At the DFT (PBEsol) level, HgZn4S2Te3 (Cm) shows a unit cell volume of 506.9 Å³ and a number of formula units Z of 2. According to DFT-LDA, WMo3S8 (P-6m2) has a unit cell volume of 202.9 Å³ and a number of formula units Z of 1. At the SevenNet-0 (machine-learned potential) level, NaPbZrNbO6 (F-43m) shows a unit cell volume of 558.1 Å³ and a number of atoms in the cell of 40. According to r2SCAN+rVV10, La4SiAsTe2 (P2/m) has a unit cell volume (8 atoms) of 255.5 Å³ and a volume per atom of 31.94 Å³. At the r2SCAN+rVV10 level, zinc-blende indium antimonide shows a unit cell volume of 277.3 Å³, a number of formula units Z of 4 and a volume per atom of 34.66 Å³. At the DFT (PBEsol) level, lanthanum lutetium oxide (P3m1) shows a unit cell volume (Z = 1) of 70.51 Å³. At the DFT (PBEsol) level, MgCdO2 (R3m) shows a unit cell volume (hexagonal axes, 12 atoms) of 167.8 Å³. According to PET-MAD-S 1.6 (machine-learned potential), TaVS5 (I4mm) has a unit cell volume of 442.2 Å³ and a number of atoms in the cell of 14. At the SevenNet-l3i5 (machine-learned potential) level, Pt2ZnHgSi4 (P-3m1) shows a unit cell volume of 148.7 Å³ and a number of formula units Z of 1. At the PET-OMat-S (machine-learned potential) level, GaAlP2 (Pmn21) shows a unit cell volume of 167.1 Å³, a number of formula units Z of 2 and a volume per atom of 20.89 Å³. According to PET-OMat-S (machine-learned potential), NaLiGa2Se4 (C222_1) has a unit cell volume (32 atoms) of 863.7 Å³. According to optB86b-vdW, La3Ni (Pnma) has a unit cell volume of 465.4 Å³ and a number of formula units Z of 4. According to PET-OMat-S (machine-learned potential), MoNiGa (Imma) has a unit cell volume of 159.1 Å³ and a number of atoms in the cell of 12. At the r2SCAN+U level, MgCrP2O7 (C2) shows a unit cell volume (Z = 2) of 242.0 Å³ and a volume per atom of 11.00 Å³. At the r2SCAN+U+rVV10 level, NaFeI4 (I-4) shows a unit cell volume (12 atoms) of 509.6 Å³. According to DFT-LDA, Zr3Ti3In2C2 (Pmmm) has a unit cell volume of 163.0 Å³, a number of formula units Z of 1 and a volume per atom of 16.30 Å³. At the r2SCAN0 level, Pb7SnTe8 (Fm-3m) shows a unit cell volume (Z = 4) of 2186 Å³ and a volume per atom of 34.16 Å³. At the DFT (PBEsol) level, rutile-type iridium oxide shows a unit cell volume of 63.06 Å³ and a number of atoms in the cell of 6. At the DFT (PBEsol) level, MoAl5 (Amm2) shows a unit cell volume (12 atoms) of 185.3 Å³. According to WC, Cs2CuBiBr6 (P4/mmm) has a unit cell volume (10 atoms) of 342.1 Å³. According to r2SCAN meta-GGA, CaRhB (P6_3/mmc) has a unit cell volume (Z = 2) of 99.48 Å³. At the optB86b-vdW level, ScZrSi2As2 (P4mm) shows a unit cell volume of 109.0 Å³ and a number of formula units Z of 1. At the DFT (PBEsol) level, Cu2Te2Se (R-3m) shows a unit cell volume (hexagonal axes, 15 atoms) of 319.8 Å³ and a volume per atom of 21.32 Å³. According to DFT (PBEsol), CsInHgSe2 (Cmme) has a unit cell volume of 690.5 Å³ and a number of formula units Z of 4. At the r2SCAN+D4 level, IClF2 (Pnma) shows a unit cell volume of 371.8 Å³ and a number of atoms in the cell of 16. According to PET-OMat-S (machine-learned potential), hexagonal nickel selenide has a unit cell volume (4 atoms) of 61.57 Å³. At the r2SCAN meta-GGA level, delafossite LaCuO2 shows a unit cell volume (hexagonal axes) of 217.1 Å³ and a number of atoms in the cell of 12. At the EAM (force field) level, NiAgPb4 (P4/mmm) shows a unit cell volume (Z = 1) of 165.1 Å³. At the r2SCAN meta-GGA level, ScVB4 (P6/mmm) shows a unit cell volume (Z = 2) of 105.6 Å³. According to WC, CaZrGa (P4/nmm) has a unit cell volume of 149.0 Å³ and a number of atoms in the cell of 6. At the r2SCAN+rVV10 level, NaLuHf2O6 (R3) shows a unit cell volume (hexagonal axes) of 379.2 Å³ and a number of atoms in the cell of 30. At the PET-MAD-S 1.6 (machine-learned potential) level, Sr2CaTi3O9 (P4/mmm) shows a unit cell volume of 176.2 Å³ and a number of formula units Z of 1.